Calculated properties

Crystal & Symmetry & Functional & vib. free energy (50 K) [meV per atom] & vib. free energy (100 K) [meV per atom] & vib. free energy (200 K) [meV per atom] & vib. free energy (298 K) [meV per atom] & vib. free energy (600 K) [meV per atom] & vib. free energy (1000 K) [meV per atom] \\
\hline
RhCa$_{4}$O$_{6}$ & R-3c & r2SCAN meta-GGA & 58 & 56 & 48 & 31 & -60 & -236 \\
KSrBe$_{2}$B$_{2}$O$_{6}$F & P6$_{3}$/m & r2SCAN meta-GGA & 97 & 96 & 88 & 74 & 0.0 & -147 \\
Zn2SiO4 & Pbca & r2SCAN meta-GGA & 78 & 77 & 68 & 53 & -29 & -189 \\
Cs$_{2}$B$_{12}$H$_{12}$ & Fm-3 & r2SCAN meta-GGA & 180 & 178 & 172 & 164 & 117 & 15 \\